Calculations on CsAgNpCl₆ (space group Imma, #74) with r²SCAN+U yield a magnetic moment of 3.00 μB/formula unit.